First-principles data

crystal; system; method; remark; result
amorphous Ge35Te44Se21; -; r2SCAN+rVV10; a learned potential made the glass; "dielectric constant (electronic part) 12.8; static dielectric constant κ 25.6"
Mo2CoB2; (100) film, about 11 Å thick; HSE06; -; WF 4.34 eV